Crystal, Symmetry, Theory, Result
LaSbI6, P1, r²SCAN, cell volume V 347.4 Å³; number of formula units Z 1; volume per atom 43.43 Å³
SrMg3S4, P4/mmm, GGA-PBEsol, cell volume V (8 atoms) 160.9 Å³; volume per atom 20.12 Å³